[PET-MAD-S 1.6 (machine-learned potential)] Rb₂GaF₅ [#123]: frequency of the lowest Γ-point optical mode (negative values denote imaginary frequencies) = 68.60 1/cm
[r2SCAN] CdBeZn₂O₄ [#121]: E_form = -1.81 eV/atom
[r2SCAN] TiV₂In [#225], (1 1 0) slab: work function = 4.32 eV
[r2SCAN+U] SrNi2Fe2O7 [I4/mmm]: E_form = -1.62 eV/atom
[r2SCAN+rVV10 with HSE06 band edges] ZnSnSbAs [#9], antisite Sn on the Zn sublattice (SnZn), growth conditions most conducive to defect formation (remark: further charges may be stable): defect formation energy at the valence band maximum (q = +2) = 0.45 eV, defect formation energy at the valence band maximum (q = +1) = 0.95 eV, defect formation energy at the valence band maximum (q = 0) = 1.46 eV
[r2SCAN+rVV10] ordered Rb₀.₅Li₀.₅Cl [#63]: mean onsite force constant of the rubidium atoms = 34 N/m, mean onsite force constant of the lithium atoms = 48 N/m, mean onsite force constant of the chlorine atoms = 46 N/m
[r2SCAN] CaYGa₃O₇ [#35]: volume per atom = 13.2 Å³/atom
[r2SCAN] La₂Os₃Zn [#194]: theoretical energy gap = 0.00 eV
[DD-RSH-CAM] 3C-SiC [F-43m], Sb on C's site (remark: further charges may be stable): (+/0) CTL below the CBM = 0.04 eV
[r2SCAN] ZnGa12Al6 [R-3]: E_form = 0.12 eV/atom
[r2SCAN] Ni₄RuPt₃ [#12]: electric field gradient (EFG) Vzz at ruthenium nuclei = 2.34 ×10²¹ V/m², (Vxx − Vyy)/Vzz at the Ru site = 0.24, magnitude of the Ru quadrupole coupling constant = 26.0 MHz, highest pure quadrupole resonance frequency of ruthenium = 7.70 MHz
[r2SCAN] AgPb₂TeO₆ [#146]: ωp = 0.56 eV, root-mean-square Fermi velocity = 1.36 ×10⁵ m/s, λ × ρ0 = 258 ×10⁻¹⁶ Ω m², smallest intraband plasma frequency = 0.23 eV, Drude plasma energy (maximum over directions) = 0.67 eV, figure of merit ρλ along the optimal transport axis = 193 ×10⁻¹⁶ Ω m²
[r2SCAN] YIn₂N₃ [#160]: magnetization M = 0.00 μ_B/atom
[r2SCAN] LiSrAs [#62]: effective mass of electrons = 0.49 mₑ
[r2SCAN+rVV10] RbK₃ZnSb₂ [#194]: E above hull = 1 meV atom⁻¹, crystal binding energy relative to isolated atoms = 2.11 eV/atom, mass per unit volume = 3.10 g/cm3, energy of formation including the spin-orbit interaction = -0.554 eV/atom
[r2SCAN] ThPtGa [#189]: ωp = 2.83 eV, root-mean-square Fermi velocity = 4.27 ×10⁵ m/s, λ × ρ0 = 31.0 ×10⁻¹⁶ Ω m², smallest intraband plasma frequency = 2.35 eV, Drude plasma energy (maximum over directions) = 3.60 eV, figure of merit ρλ along the optimal transport axis = 21.2 ×10⁻¹⁶ Ω m²
[r2SCAN + SOC] TlSe-type In₀.₅Ga₀.₅Te, conduction electrons (remark: The undoped crystal's own electrons and holes change the coefficient by 10 μV/K or more up to 10²⁰ per cm³ at 300 K, up to 10²⁰ at 600 K and up to 10²⁰ at 900 K, and the second set's often at heavier doping and lower temperature too. Those values hang on the overlap, and on giving electrons and holes the same relaxation time. r2SCAN can close a real gap. HSE06 gives these bands a gap of 0.05 eV): Seebeck coefficient (1e+18 cm⁻³ doping, 900 K) = -38 uV/K, Seebeck coefficient (1e+19 cm⁻³ doping, 900 K) = -43 uV/K, Seebeck coefficient (1e+20 cm⁻³ doping, 900 K) = -91 uV/K, Seebeck coefficient (1e+21 cm⁻³ doping, 900 K) = -70 uV/K
[r2SCAN+rVV10] ZrTe3 [P21/m], at 600 K: size of cubic forces relative to harmonic forces in per cent for classical thermal motion = 27, 100 × τ_4ph⁻¹/τ_total⁻¹ for heat-carrying modes = 9, Wigner coherence term as a percentage of total κL = 5
[r2SCAN+DMFT at 600 K with a fixed double counting] K₃Fe₂Co₄As₆ [#12], double counting: fixed, kelvin: 600: share of the density of states projected onto magnetic ions at the poorer gap edge in dynamical mean-field theory (0 if there is no gap or a wide band sets it) = 0.00 %
[HSE06] ordered PbS₀.₆₂₅Se₀.₃₇₅ [#10], neutral S vacancy (VS) (site 4 of 4), periodic cell with 32 atoms: theoretical E_gap (HOMO-LUMO) = 0.000 eV
[r2SCAN] PtCuZn [#44]: electronic DOS at the Fermi energy = 0.29 per eV per atom
[r2SCAN+U] MgFe₂F₆ [#58]: pressure derivative of the band gap = 9.7 meV/GPa, theoretical derivative of the band gap with respect to ln V = -0.56 eV, theoretical hydrostatic deformation potential of the lowest direct gap (dE/d ln V) = -0.52 eV, d(log moment)/d(log volume) = 0.02, bulk modulus = 57.5 GPa
[r2SCAN] full-Heusler Ni2HfSn [Fm-3m], neutral Sn vacancy, Sn-rich (remark: ends as Ni on Sn's site beside a vacancy of Ni): unrelaxed E_form = 3.46 eV, Δμ_tot = 0.0 μ_B
[r2SCAN+rVV10] Tl₃La₃NpS₈ [#166]: avg. Bader charge (Tl) = 0.61 e, avg. Bader charge (La) = 1.92 e, avg. Bader charge (Np) = 2.04 e, avg. Bader charge (S) = -1.20 e